DFT results

## CoHfScSi₂ (C2/m, no. 12)
r2SCAN results
compression modulus: 149 GPa